- CsTa₈Ru₄S₂ (space group Cmcm): r²SCAN+rVV10 unit-cell volume (60 atoms) 1214 Å³
- Cs₂BaCeF₈ (space group I-4m2): r2SCAN unit-cell volume (Z = 2) 485.8 Å³
- Tl₂BeSnF₆ (space group P1): r2SCAN unit-cell volume 179.5 Å³, number of formula units Z 1
- calcite-type ScBO₃ (space group R-3c): HSEsol unit-cell volume (hexagonal axes) 293.7 Å³, number of formula units Z 6